Crystal	Symmetry	Case	Functional	Energy of formation [eV per atom]
NaGe(CO₃)(PO₄)	P2₁/m, monoclinic	-	r²SCAN	-1.94
hexagonal strontium nickelate	P6₃/mmc, hexagonal	-	HSE06	-1.72
TiTaMo	I4mm, tetragonal	-	r²SCAN	-0.07
Cu₂Hg₀.₇₅Mn₀.₂₅SiS₄	Pmn2₁, orthorhombic	random solid solution	r²SCAN	-0.55